Computed values

Tb2SnS5 (Pbam), at 300 K
functional: r²SCAN
lattice thermal conductivity along the a axis within a single 100 nm grain: 1.8 W/m-K
intragranular κ_lat along the b axis (grain size 100 nm): 2.3 W/m-K
intragrain lattice thermal conductivity along c for a grain size of 100 nm: 3.4 W/m-K

Bi2MgTiO6 (R3), at 300 K
functional: r²SCAN
lattice thermal conductivity along the a axis within a single 100 nm grain: 2.0 W/m-K
intragranular κ_lat along the b axis (grain size 100 nm): 2.0 W/m-K
intragrain lattice thermal conductivity along c for a grain size of 100 nm: 1.7 W/m-K

Sr6InCr(BO3)6 (R-3), at 600 K
functional: r²SCAN+U
lattice thermal conductivity along the a axis within a single 100 nm grain: 1.3 W/m-K
intragranular κ_lat along the b axis (grain size 100 nm): 1.3 W/m-K
intragrain lattice thermal conductivity along c for a grain size of 100 nm: 1.6 W/m-K

La2ZnPdO6 (P21/c), at 600 K
functional: r²SCAN
lattice thermal conductivity along the a axis within a single 100 nm grain: 1.9 W/m-K
intragranular κ_lat along the b axis (grain size 100 nm): 1.7 W/m-K
intragrain lattice thermal conductivity along c for a grain size of 100 nm: 1.9 W/m-K

calcite-type FeBO3 (R-3c), at 300 K
functional: r²SCAN+U
lattice thermal conductivity along the a axis within a single 100 nm grain: 12 W/m-K
intragranular κ_lat along the b axis (grain size 100 nm): 12 W/m-K
intragrain lattice thermal conductivity along c for a grain size of 100 nm: 10 W/m-K

beta-MnB4O7, at 600 K
functional: r²SCAN+U
lattice thermal conductivity along the a axis within a single 100 nm grain: 7.4 W/m-K
intragranular κ_lat along the b axis (grain size 100 nm): 6.9 W/m-K
intragrain lattice thermal conductivity along c for a grain size of 100 nm: 8.1 W/m-K

SrTm2O4 (Pnma), at 300 K
functional: r²SCAN
lattice thermal conductivity along the a axis within a single 100 nm grain: 2.7 W/m-K
intragranular κ_lat along the b axis (grain size 100 nm): 7.3 W/m-K
intragrain lattice thermal conductivity along c for a grain size of 100 nm: 2.5 W/m-K

Ca2BiH (P4/nmm), at 300 K
functional: r²SCAN
lattice thermal conductivity along the a axis within a single 100 nm grain: 2.8 W/m-K
intragranular κ_lat along the b axis (grain size 100 nm): 2.8 W/m-K
intragrain lattice thermal conductivity along c for a grain size of 100 nm: 1.7 W/m-K